Crystal, Space group, Case, Theory, Harmonic heat capacity at 298 K by r2SCAN [J/(mol K)]
LiTlO, P3m1, -, "r2SCAN+rVV10, harmonic, at constant volume", 65.1
Pa₃Ir₃Sb₄, "I-43d, #220", element: Sb, "r2SCAN, harmonic, at constant volume", 242
LiBC, P63/mmc, -, "r2SCAN, harmonic, at constant volume", 39.0
NiRuSb2, P21/m, element: Sb, "r2SCAN+rVV10, harmonic, at constant volume", 94.8